Calculated properties

Calculations on Zn2PdNi (space group Pmmm) with r2SCAN meta-GGA yield a calculated bandgap energy of 0.00 eV.

Calculations on InCuTi2 (space group I4/mmm) with DFT-LDA yield a D(E) averaged from about 0.2 eV below to about 0.2 eV above EF of 1.244 states/eV per atom and a Fermi velocity averaged over the Fermi surface of 3.382 10⁵ m/s.